Computed values

DFT (PBEsol) predicts that ordered ZnSe₀.₅Te₀.₅ (P2, No. 3) has a unit cell volume of 270.8 Å³ and a number of atoms in the cell of 12.